DFT results

When YPt<sub>5</sub>Ga<sub>2</sub> [Immm] is calculated with r²SCAN, the average volume per atom is 17.1 Å^3/atom.
We ran r²SCAN on β-K2SO4-type K<sub>2</sub>SeO<sub>4</sub> and found that its shortest Se–O bond length is 1.64 Å and its shortest K–O bond length is 2.62 Å.
In experiments on CrTe (P63/mmc), the saturation moment per atom is 1.23 μB (B8_1 (NiAs type), given as 2S). We ran GGA-PBEsol on NiAs-type CrTe [P63/mmc] and found that its magnetic moment per atom is 1.69 μ_B/atom.
We ran r²SCAN on Pd<sub>3</sub>AgAu<sub>4</sub> [C2/m] and found that its ΔE<sub>f</sub> is -0.09 eV/atom.
We ran HSE on the (101) facet of BaBiO(BO<sub>3</sub>) [Pnma] (terminated by 2 O, with O beneath, from the bulk band edges) and found that its surface electron affinity (EA) is 1.59 eV.
We ran GGA-PBEsol on LaO2 [Immm] and found that its softest optical mode frequency at q = 0 (negative if unstable) is 114.8 1/cm, its average κ<sub>L</sub> at 300 K is 8.880 W/mK and its average κ<sub>L</sub> at 300 K (isotopically pure) is 8.887 W/mK.
When PbZnNiO4 [Imma] is calculated with r2SCAN+U, the magnetic moment per atom is 0.00 μ_B/atom.
When the (011) facet of ScNiRu [Imma] (Ni<sub>2</sub>Ru-terminated, with Sc beneath) is calculated with r²SCAN, the vacuum work function is 4.83 eV.
When interstitial Mg in Mg<sub>3</sub>TeO<sub>6</sub> [R-3] is calculated with r2SCAN with HSE06 band edges (remark: further charges may be stable), the ZPL position for hole capture by a center of charge +1 is 4.16 eV, the Franck-Condon shift d<sub>FC</sub> for capture of a hole by a center of charge +1 is 1.45 eV, the average vibrational quantum for hole capture by a center of charge +1 is 73 meV, the Huang–Rhys factor (lower bound) for hole capture in the +1 charge state is 19.9, the classical barrier height E<sub>b</sub> for nonradiative h⁺ capture at q = +1 is 1.26 eV and the luminescence band maximum for radiative capture of a hole by the defect with charge +1 is 2.71 eV.
We ran r²SCAN on BiPtS [P2<sub>1</sub>3] and found that its Drude plasma energy ħΩ_p is 2.93 eV, its RMS Fermi velocity is 3.66 ×10⁵ m/s and its resistivity–mean free path product (ρλ) is 24.1 ×10⁻¹⁶ Ω m².
When Cu2InGaSe4 [I-42m] is calculated with r2SCAN + spin-orbit coupling (remark: The undoped crystal's own electrons and holes change the coefficient by 10 μV/K or more up to 10¹⁹ per cm³ at 300 K, up to 10¹⁹ at 600 K and up to 10²⁰ at 900 K, and the second set's often at heavier doping and lower temperature too. Those values, of which some even have their sign reversed, hang on the gap, and on giving electrons and holes the same relaxation time. r2SCAN usually makes a gap too narrow. HSE06 gives these bands a gap of 0.78 eV), the S<sub>undoped</sub>(300 K) with DOS scattering is -108 μV/K, the S<sub>undoped</sub>(600 K) with DOS scattering is -59 μV/K and the S<sub>undoped</sub>(900 K) with DOS scattering is -45 μV/K.
We ran r²SCAN on CaSc5Ga6 [C2/m] and found that its absorptive part ε<sub>2</sub> of the interband dielectric function averaged from 800 to 2500 nm is 29.
We ran r2SCAN+rVV10 shifted to the HSE06 gap on InSb<sub>2</sub>S<sub>4</sub>I [C2/m] and found that its refractive index in the long-wavelength limit is 3.16, its ion-clamped dielectric constant is 10.0, its refractive index at a wavelength of 589 nm is 3.79, its birefringence in the long-wavelength limit is 0.280, its refractive-index anisotropy at 589 nm is 0.392 and its direct absorption edge (α = 1 μm⁻¹) is 1.89 eV.
We ran r2SCAN+rVV10 on In<sub>2</sub>Sn<sub>2</sub>Te<sub>5</sub> [C2/m] (remark: has imaginary modes; may be too low, without LO-TO splitting) and found that its highest lattice vibrational frequency is 196 1/cm.
We ran r2SCAN + spin-orbit coupling on electron carriers in K<sub>3</sub>BP<sub>2</sub> [C2/c] and found that its S (300 K, doping 1e+18 cm⁻³) is -532 μV/K, its S (300 K, doping 1e+19 cm⁻³) is -335 μV/K, its S (300 K, doping 1e+20 cm⁻³) is -154 μV/K and its S (300 K, doping 1e+21 cm⁻³) is -48 μV/K.
When BaY<sub>2</sub>CoO<sub>5</sub> [Pnma] is calculated with r2SCAN+U, the first-order pressure coefficient of the electronic gap is -21.2 meV/GPa, the calculated band gap volume deformation potential is 2.90 eV, the calculated direct band gap deformation potential ∂E<sub>g</sub>,dir/∂ln V is 3.00 eV, the normalized volume derivative of the magnetic moment, (V/M)(dM/dV) is 0.02 and the bulk modulus of elasticity is 136 GPa.